Computed values

[DFT (r2SCAN)] SrHg2O2Cl2 (space group P21/c), at 600 K: ω at 50% κph accumulation (100 nm grains) = 28 1/cm, ω at 90% κph accumulation (100 nm grains) = 101 1/cm